formula & symmetry & method & result \\
\hline
InHfS$_{2}$ & R3m & r²SCAN & ΔE$_{hull}$ 70 meV/atom; E$_{coh}$ per atom 4.95 eV per atom; Fermi-level density of states 0.42 per eV per atom; unrenormalised electronic heat capacity coefficient 3.92 mJ/(mol K²); density 6.27 g cm⁻³; spin-orbit-corrected formation energy per atom -1.280 eV per atom \\
AgAu$_{4}$ZnAl$_{2}$ & R$\bar{3}$m & r²SCAN & ΔE$_{hull}$ 50 meV/atom; E$_{coh}$ per atom 3.39 eV per atom; Fermi-level density of states 0.22 per eV per atom; unrenormalised electronic heat capacity coefficient 4.24 mJ/(mol K²); density 12.96 g cm⁻³; spin-orbit-corrected formation energy per atom -0.253 eV per atom \\
Y$_{2}$MnPt$_{3}$Ge$_{4}$ & P$\bar{4}$m2 & r²SCAN & ΔE$_{hull}$ 8 meV/atom; E$_{coh}$ per atom 5.30 eV per atom; Fermi-level density of states 0.28 per eV per atom; unrenormalised electronic heat capacity coefficient 6.6 mJ/(mol K²); density 10.07 g cm⁻³; spin-orbit-corrected formation energy per atom -0.882 eV per atom \\
Y$_{3}$NiAu & C2/m & r²SCAN & ΔE$_{hull}$ 114 meV/atom; E$_{coh}$ per atom 4.55 eV per atom; Fermi-level density of states 0.95 per eV per atom; unrenormalised electronic heat capacity coefficient 11.20 mJ/(mol K²); density 7.14 g cm⁻³; spin-orbit-corrected formation energy per atom -0.475 eV per atom \\
Li₂BaIrBr₈ & P2/m & r2SCAN+rVV10 & ΔE$_{hull}$ 83 meV/atom; E$_{coh}$ per atom 3.34 eV per atom; Fermi-level density of states 0.21 per eV per atom; unrenormalised electronic heat capacity coefficient 5.8 mJ/(mol K²); density 4.91 g cm⁻³; spin-orbit-corrected formation energy per atom -1.271 eV per atom \\
Sc$_{5}$MgCu$_{4}$ & P4/mmm & r²SCAN & ΔE$_{hull}$ 4 meV/atom; E$_{coh}$ per atom 3.97 eV per atom; Fermi-level density of states 0.65 per eV per atom; unrenormalised electronic heat capacity coefficient 15.4 mJ/(mol K²); density 4.57 g cm⁻³ \\
Ba5Sr & Cmmm & r²SCAN & ΔE$_{hull}$ 4 meV/atom; E$_{coh}$ per atom 2.01 eV per atom; Fermi-level density of states 0.97 per eV per atom; unrenormalised electronic heat capacity coefficient 13.68 mJ/(mol K²); density 3.31 g cm⁻³ \\
Sc$_{2}$FeSi$_{2}$ & C2/m & r²SCAN & ΔE$_{hull}$ 0.0 meV/atom; Fermi-level density of states 0.39 per eV per atom; unrenormalised electronic heat capacity coefficient 4.60 mJ/(mol K²); density 4.07 g cm⁻³ \\
Mg$_{3}$Ru$_{2}$IrSn$_{3}$ & P$\bar{6}$2m & r²SCAN & ΔE$_{hull}$ 113 meV/atom; E$_{coh}$ per atom 4.04 eV per atom; Fermi-level density of states 0.44 per eV per atom; unrenormalised electronic heat capacity coefficient 9.36 mJ/(mol K²); density 8.69 g cm⁻³; spin-orbit-corrected formation energy per atom -0.187 eV per atom \\
Zr$_{2}$NbRu & P4/mmm & r²SCAN & ΔE$_{hull}$ 80 meV/atom; E$_{coh}$ per atom 6.31 eV per atom; Fermi-level density of states 0.90 per eV per atom; unrenormalised electronic heat capacity coefficient 8.52 mJ/(mol K²); density 8.29 g cm⁻³ \\
SrCdTl$_{2}$ & Fm$\bar{3}$m & r²SCAN & ΔE$_{hull}$ 66 meV/atom; E$_{coh}$ per atom 2.04 eV per atom; Fermi-level density of states 0.36 per eV per atom; unrenormalised electronic heat capacity coefficient 3.36 mJ/(mol K²); density 8.89 g cm⁻³; spin-orbit-corrected formation energy per atom -0.322 eV per atom \\
Y$_{6}$BiSe$_{5}$ & C2/m & r2SCAN+rVV10 & ΔE$_{hull}$ 17 meV/atom; E$_{coh}$ per atom 5.38 eV per atom; Fermi-level density of states 0.42 per eV per atom; unrenormalised electronic heat capacity coefficient 11.9 mJ/(mol K²); density 6.33 g cm⁻³; spin-orbit-corrected formation energy per atom -1.869 eV per atom \\
MgCuSi & C2/m & r²SCAN & ΔE$_{hull}$ 82 meV/atom; E$_{coh}$ per atom 3.54 eV per atom; Fermi-level density of states 0.23 per eV per atom; unrenormalised electronic heat capacity coefficient 1.62 mJ/(mol K²); density 4.20 g cm⁻³ \\
AgZnAl & P3m1 & r²SCAN & ΔE$_{hull}$ 36 meV/atom; E$_{coh}$ per atom 2.65 eV per atom; Fermi-level density of states 0.29 per eV per atom; unrenormalised electronic heat capacity coefficient 2.07 mJ/(mol K²); density 7.00 g cm⁻³ \\
Gd$_{3}$Mg$_{3}$AuTl$_{2}$ & P$\bar{6}$2m & r²SCAN & ΔE$_{hull}$ 0.0 meV/atom; E$_{coh}$ per atom 3.28 eV per atom; Fermi-level density of states 0.42 per eV per atom; unrenormalised electronic heat capacity coefficient 9.00 mJ/(mol K²); density 8.52 g cm⁻³; spin-orbit-corrected formation energy per atom -0.566 eV per atom \\
ScMg$_{2}$Cu & I4/mmm & r²SCAN & ΔE$_{hull}$ 17 meV/atom; E$_{coh}$ per atom 2.96 eV per atom; Fermi-level density of states 0.70 per eV per atom; unrenormalised electronic heat capacity coefficient 6.64 mJ/(mol K²); density 3.34 g cm⁻³ \\
ZrNb$_{4}$S$_{8}$ & P6$_{3}$/mmc & r²SCAN & ΔE$_{hull}$ 0.0 meV/atom; E$_{coh}$ per atom 5.70 eV per atom; Fermi-level density of states 0.05 per eV per atom; unrenormalised electronic heat capacity coefficient 1.6 mJ/(mol K²); density 4.76 g cm⁻³ \\
Y$_{2}$ZnAl$_{2}$ & C2/m & r²SCAN & ΔE$_{hull}$ 0.0 meV/atom; E$_{coh}$ per atom 3.88 eV per atom; Fermi-level density of states 0.43 per eV per atom; unrenormalised electronic heat capacity coefficient 5.00 mJ/(mol K²); density 4.43 g cm⁻³ \\
TiPtP & Pnma & r²SCAN & ΔE$_{hull}$ 96 meV/atom; E$_{coh}$ per atom 5.58 eV per atom; Fermi-level density of states 0.22 per eV per atom; unrenormalised electronic heat capacity coefficient 1.53 mJ/(mol K²); density 10.44 g cm⁻³; spin-orbit-corrected formation energy per atom -0.978 eV per atom \\
NiRhSi$_{4}$ & R$\bar{3}$m & r²SCAN & ΔE$_{hull}$ 30 meV/atom; E$_{coh}$ per atom 5.23 eV per atom; Fermi-level density of states 0.16 per eV per atom; unrenormalised electronic heat capacity coefficient 2.28 mJ/(mol K²); density 5.43 g cm⁻³ \\
Hf$_{2}$Ni$_{2}$Ir$_{4}$B & I4/mmm & r²SCAN & ΔE$_{hull}$ 0.0 meV/atom; E$_{coh}$ per atom 7.10 eV per atom; Fermi-level density of states 0.41 per eV per atom; unrenormalised electronic heat capacity coefficient 8.64 mJ/(mol K²); density 16.82 g cm⁻³; spin-orbit-corrected formation energy per atom -0.788 eV per atom \\
ScAgBi$_{2}$ & P4/mmm & r²SCAN & ΔE$_{hull}$ 188 meV/atom; E$_{coh}$ per atom 3.10 eV per atom; Fermi-level density of states 0.54 per eV per atom; unrenormalised electronic heat capacity coefficient 5.04 mJ/(mol K²); density 9.69 g cm⁻³; spin-orbit-corrected formation energy per atom -0.208 eV per atom \\
Sr$_{3}$Ag$_{7}$In$_{2}$ & R$\bar{3}$m & r²SCAN & ΔE$_{hull}$ 82 meV/atom; E$_{coh}$ per atom 2.76 eV per atom; Fermi-level density of states 0.52 per eV per atom; unrenormalised electronic heat capacity coefficient 14.8 mJ/(mol K²); density 7.28 g cm⁻³ \\
Pt$_{8}$AuB$_{5}$ & C2/m & r²SCAN & ΔE$_{hull}$ 88 meV/atom; E$_{coh}$ per atom 5.86 eV per atom; Fermi-level density of states 0.19 per eV per atom; unrenormalised electronic heat capacity coefficient 6.4 mJ/(mol K²); density 16.53 g cm⁻³; spin-orbit-corrected formation energy per atom -0.127 eV per atom \\